* SrMnO3 (space group Pm-3m), start: r²SCAN: spin-polarised G₀W₀@r2SCAN (with PBEsol+U's spin-orbit coupling added) r2SCAN+G0W0 band gap with SOC 2.14 eV, exchange splitting of the conduction band edge from G0W0 on top of r2SCAN including spin-orbit coupling 0.00 eV, energy of the lowest unoccupied d level above the conduction band minimum (G0W0 on r2SCAN, with SOC) 0.00 eV
* delafossite AgCrO2 (space group R-3m), start: r²SCAN: spin-polarised G₀W₀@r2SCAN (with PBEsol+U's spin-orbit coupling added) r2SCAN+G0W0 band gap with SOC 2.38 eV, exchange splitting of the conduction band edge from G0W0 on top of r2SCAN including spin-orbit coupling 0.00 eV, energy of the lowest unoccupied d level above the conduction band minimum (G0W0 on r2SCAN, with SOC) 0.00 eV